Computed values

Task: estimate the r²SCAN result for La2Pd2RhSn3Y (Amm2) (remark: metallic, and in good metals electrons carry most of the heat).
Answer: Pugh's ductility index (B/G) 2.29, P-wave velocity VP 4.27 km/s, transverse wave speed cT 2.24 km/s, Debye velocity 2.51 km/s, Debye temperature 263 K and minimum phonon thermal conductivity 0.60 W/m·K

Task: estimate the r2SCAN+rVV10 result for Au2Bi4Pd (C2/m) (remark: metallic, and in good metals electrons carry most of the heat).
Answer: Pugh's ductility index (B/G) 3.97, P-wave velocity VP 2.91 km/s, transverse wave speed cT 1.26 km/s, Debye velocity 1.43 km/s, Debye temperature 144 K and minimum phonon thermal conductivity 0.35 W/m·K

Q: What does r²SCAN give for Ir2PtTi3 (P4/mmm) (remark: metallic, and in good metals electrons carry most of the heat)?
A: The Pugh's ductility index (B/G) is 2.42, the P-wave velocity VP is 5.14 km/s, the transverse wave speed cT is 2.65 km/s, the Debye velocity is 2.97 km/s, the Debye temperature is 358 K and the minimum phonon thermal conductivity is 0.95 W/m·K.

Task: estimate the r²SCAN result for BaCa2N4W (Pmn21).
Answer: Pugh's ductility index (B/G) 3.15, P-wave velocity VP 4.77 km/s, transverse wave speed cT 2.25 km/s, Debye velocity 2.53 km/s, Debye temperature 286 K and minimum phonon thermal conductivity 0.74 W/m·K

Task: estimate the r²SCAN result for PtRu2Y4 (R-3m) (remark: metallic, and in good metals electrons carry most of the heat).
Answer: Pugh's ductility index (B/G) 2.85, P-wave velocity VP 4.18 km/s, transverse wave speed cT 2.05 km/s, Debye velocity 2.30 km/s, Debye temperature 242 K and minimum phonon thermal conductivity 0.58 W/m·K

Q: What does r²SCAN give for RuSiTi (P-62m) (remark: metallic, and in good metals electrons carry most of the heat)?
A: The Pugh's ductility index (B/G) is 2.04, the P-wave velocity VP is 7.16 km/s, the transverse wave speed cT is 3.90 km/s, the Debye velocity is 4.35 km/s, the Debye temperature is 535 K and the minimum phonon thermal conductivity is 1.4 W/m·K.

Q: What does r²SCAN give for CrRu5 (Cm) (remark: metallic, and in good metals electrons carry most of the heat)?
A: The Pugh's ductility index (B/G) is 1.60, the P-wave velocity VP is 6.69 km/s, the transverse wave speed cT is 3.91 km/s, the Debye velocity is 4.34 km/s, the Debye temperature is 544 K and the minimum phonon thermal conductivity is 1.4 W/m·K.

Q: What does r²SCAN give for AlLa2Pd6 (R-3m) (remark: metallic, and in good metals electrons carry most of the heat)?
A: The Pugh's ductility index (B/G) is 3.10, the P-wave velocity VP is 4.26 km/s, the transverse wave speed cT is 2.03 km/s, the Debye velocity is 2.28 km/s, the Debye temperature is 254 K and the minimum phonon thermal conductivity is 0.65 W/m·K.